DFT results

Compound  Symmetry  Theory  Result
monoclinic BaAg2SnSe2S2  C2  r2SCAN+rVV10  electric field gradient V_zz at Sn -1.35 ×10²¹ V/m²; asymmetry parameter η of the Sn EFG tensor 0.89; electric field gradient V_zz at Se 26.2 ×10²¹ V/m²; asymmetry parameter η of the Se EFG tensor 0.74; electric field gradient V_zz at S 11.3 ×10²¹ V/m²; asymmetry parameter η of the S EFG tensor 0.79
monoclinic Rb3YAc2S6  C2/m  r2SCAN+rVV10  energy above the hull (EAH) 15 meV/atom; cohesive energy E_c 4.92 eV/atom; density ρ 4.48 g/cm3; ΔE_f with SOC -2.167 eV/atom
monoclinic Tb5SnTe5(010)  C2/m  r2SCAN+rVV10  surface energy γ 0.6 J m⁻²
tetragonal BaMgAl3  I-4m2  optB88-vdW  lowest ω_opt(Γ) (< 0 if imaginary) 106.4 cm⁻¹